Calculated properties

compound & space group & functional & result \\
\hline
CaMoO$_{6}$Se & P$\bar{1}$ & r²SCAN & bulk modulus 72 GPa \\
FeSe2 & C2/m & HSE & theoretical smallest direct gap 1.884 eV \\